According to HSE06+SOC, Ca3SnH2 (Cmcm, #63) has a undoped Seebeck coefficient (a, 300 K) of 616 μV/K, a undoped Seebeck coefficient (a, 600 K) of 278 μV/K, a undoped Seebeck coefficient (a, 900 K) of 111 μV/K, a undoped Seebeck coefficient (b, 300 K) of -520 μV/K, a undoped Seebeck coefficient (b, 600 K) of -297 μV/K and a undoped Seebeck coefficient (b, 900 K) of -200 μV/K. According to r2SCAN+rVV10, I4/mcm Pt3Ge(112) on Fm-3m Ac(110) has a work of separation of 5.16 J/m², a shortest distance across of 2.83 Å and a contact potential of 2.20 eV. According to r2SCAN+U, Y2ScVO6 (R3, #146) has a largest spin moment within a sphere of 1.53 μB. According to PBEsol, MgGeZn2O4 (I-42m, #121) has a volume of 12.7 Å³/atom. At the r2SCAN level, Ti4SiC2Sb (P-6m2, #187) shows an absorption of a small sphere in water (400 to 700 nm) of 14 μm²/μm³ and an absorption of a small sphere in water (700 to 1350 nm) of 6.5 μm²/μm³. According to r2SCAN, Sc4RuIr2 (R-3m) has an electrons per atom (filled shells, Sc 3d) of 1.8, a band centre from the Fermi level (filled shells, Sc 3d) of -2.12 eV, an electrons per atom (filled shells, Ru 4d) of 7.6, a band centre from the Fermi level (filled shells, Ru 4d) of -1.75 eV, an electrons per atom (filled shells, Ir 5d) of 8.2 and a band centre from the Fermi level (filled shells, Ir 5d) of -2.71 eV. At the r2SCAN+rVV10 level, the Ta2Si(112)–Au(001) interface shows a work of separation of 3.40 J/m², a work of adhesion (at most twice the metal's surface energy) of 2.79 J/m², a contact angle of 0 degrees and a spacing of 1.58 Å. According to r2SCAN, the (20-1) surface of Ca6Ag3Ge5 (Cm, #8) (CaAg termination above Ca and, on the other side, Ca termination above CaGe, Ca and Ge) has a mean surface energy of 0.61 J/m² and a mean tensile surface stress averaged over directions of 0.6 N/m. At the r2SCAN+U level, ordered CuW0.75Mo0.25O4 (P1, #1) shows a magnetic moment of 0.00 μB/atom. At the r2SCAN+rVV10 level, IrIn3F (Cmmm, #65) shows an elastic constant (C11) of 181 GPa, an elastic constant (C12) of 6.0 GPa, an elastic constant (C13) of 10.2 GPa, an elastic constant (C22) of 181 GPa, an elastic constant (C23) of 41.1 GPa and an elastic constant (C33) of 132 GPa. At the r2SCAN with HSE06 band edges level, antisite Ga on the Sr sublattice (Ga_Sr) in feldspar-type SrGa2Si2O8 (under the most favorable growth conditions for the defect) shows a formation energy with Fermi level at valence band top (charge +1) of -0.46 eV, a formation energy with Fermi level at valence band top (charge 0) of 2.98 eV and a formation energy with Fermi level at valence band top (charge -1) of 6.07 eV. At the HSE06+D3 level, ZrPtSSe3 (Cm, #8) shows a mean spacing of the layers of 6.253 Å. At the r2SCAN level, Y3Ni3InSb2 (Imm2) shows a formation energy of -0.76 eV/atom. According to r2SCAN, Ti2Pd3Zn (P4mm, #99) has an absorption of a small sphere in water (400 to 700 nm) of 10 μm²/μm³ and an absorption of a small sphere in water (700 to 1350 nm) of 4.7 μm²/μm³. At the r2SCAN+rVV10 with HSE06 band edges level, the H interstitial (H_i) in SrCuSb (P63/mmc, #194) (under the most favorable growth conditions for the defect) shows a formation energy with Fermi level in mid gap of 0.36 eV. According to r2SCAN, Sr3PuN4 (Fmm2, #42) has a density of 6.68 g/cm³, an energy above competing phases of 3 meV/atom and a cohesive energy of 4.51 eV/atom. According to r2SCAN+rVV10, CeNpAsO (P21, #4) has a states at the Fermi level per eV per atom of its element (Ce 5d) of 0.42, a states at the Fermi level per eV per atom of its element (Ce 4f) of 1.16, a states at the Fermi level per eV per atom of its element (Np 6d) of 0.43, a states at the Fermi level per eV per atom of its element (Np 5f) of 0.37, a states at the Fermi level per eV per atom of its element (As 4s) of 0.009 and a states at the Fermi level per eV per atom of its element (As 4p) of 0.094. At the r2SCAN+rVV10 level, C2H3CuN4S (P21/c, #14) shows an electrons per atom (filled shells, H 1s) of 0.6, a band centre from the valence band top (filled shells, H 1s) of -7.05 eV, an electrons per atom (filled shells, S 3p) of 4.4 and a band centre from the valence band top (filled shells, S 3p) of -3.78 eV. At the PET-OMat-S (machine-learned potential) level, Ru3Al5 (P-6m2, #187) shows a bulk modulus of 146 GPa. At the r2SCAN+rVV10 level, La2CBr2 (R-3m) shows a calculated band gap of 0.61 eV. According to r2SCAN+U, CuMn2Fe3(PO4)6 (P1, #1) has a formation energy of -2.09 eV/atom. According to r2SCAN, Nb5Si4 (P41212, #92) has a states at the Fermi level of 0.58 per eV per atom. At the r2SCAN level, Ga3O3N (P-6, #174) shows a volume of 12.9 Å³/atom. According to r2SCAN, Hf3As2 (Pnma, #62) has a bulk modulus of 143 GPa.